Simulation summary

Calculations on ordered In₀.₃Ga₀.₅Al₀.₂P₀.₆As₀.₄ (space group C2) with optB88-vdW (remark: doubtful: it includes the strain energy of another functional's geometry) yield an energy of mixing from In4AlP3As2 and Ga4AlP3As2 in the I-4m2 structure of 13.42 meV/atom.